Calculated properties

formula  space group  system  functional  remark  enthalpy of solution from the pure element [eV]
tetragonal diplatinum silicide (Pt2Si)  I4/mmm  Al as a dilute alloying solute  r2SCAN  it replaces Si; with a chemical potential of -1.88 eV for the replaced atom  -2.43
Zr3V3C  Fd-3m  dilute Al solute  r2SCAN  it replaces V; with a chemical potential of 0.0 eV for the replaced atom  -1.36